First-principles data

Compound, Space group, Method, Remark, Result
yttrium germanide Y2Ge, "R-3m, No. 166", PET-OMat-S (machine-learned potential), doubtful: it relaxed to a cell whose proportions differ from the given one's by over 8%, conventional cell volume (hexagonal axes) 267.6 Å³; number of atoms in the cell 9
BaMg2P2, P-3m1, DFT (r2SCAN), -, conventional cell volume (5 atoms) 125.6 Å³
BaPb2V6O18, C2, hybrid DFT (HSE06), -, conventional cell volume 830.8 Å³; number of formula units Z 2
O8Si3Ti, "R3m, No. 160", PET-OMat-S (machine-learned potential), -, "conventional cell volume (hexagonal axes, Z = 3) 684.5 Å³"
B20 NiSi, P213, DFT (PBEsol), -, conventional cell volume 89.27 Å³; number of formula units Z 4
As2BaBi, "C2/m, No. 12", DFT (PBEsol), -, conventional cell volume (16 atoms) 479.7 Å³
ZrBrClF, P21/m, rev-vdW-DF2, -, conventional cell volume 201.4 Å³; number of formula units Z 2
V2Ti2O7, Fd-3m, CHGNet 0.3.0 (machine-learned potential), -, conventional cell volume 914.8 Å³; number of formula units Z 8
inverse perovskite CInSc3, -, DFT (PBEsol), -, conventional cell volume 91.48 Å³; number of atoms in the cell 5
Br4Cl2Zr3, "P3m1, No. 156", r2SCAN+rVV10, -, conventional cell volume 218.8 Å³; number of formula units Z 1
BiFMg16O31Si7, "Cm, No. 8", r2SCAN0, -, conventional cell volume 1088 Å³; number of formula units Z 2
intermetallic Mn4Pd3Pt, "P4/mmm, No. 123", DFT (PBEsol), not the ground state, conventional cell volume (Z = 1) 115.5 Å³
Ge6S3Se5Sn2, "Pm, No. 6", DFT (LDA), -, conventional cell volume 349.7 Å³; number of formula units Z 1
intermetallic BaCu2Sn2, "C2/m, No. 12", WC, -, conventional cell volume (Z = 2) 233.8 Å³
lacunar spinel AlMo4S8, "F-43m, No. 216", DFT (r2SCAN), -, conventional cell volume (Z = 4) 937.6 Å³; volume per atom 18.03 Å³
intermetallic Hf2Co2PdAl5, "P4/mbm, No. 127", DFT (r2SCAN), -, conventional cell volume 302.4 Å³; number of formula units Z 2